DFT results

CuHf$_{2}$Rh (space group P4/mmm, no. 123) by r²SCAN -> L* (CIELAB colour) 76, CIELAB red-green coordinate a* 4, b* coordinate in CIELAB colour space 11, chroma C* 12
LaSnZn (space group P$\bar{6}$m2, no. 187) by r²SCAN -> L* (CIELAB colour) 73, CIELAB red-green coordinate a* 1, b* coordinate in CIELAB colour space -1, chroma C* 2
YZr$_{2}$ (space group Cmcm, no. 63) by r²SCAN -> L* (CIELAB colour) 81, CIELAB red-green coordinate a* 1, b* coordinate in CIELAB colour space 1, chroma C* 2
AuSi (space group C2/m, no. 12) by r²SCAN -> L* (CIELAB colour) 77, CIELAB red-green coordinate a* 1, b* coordinate in CIELAB colour space 0.00, chroma C* 1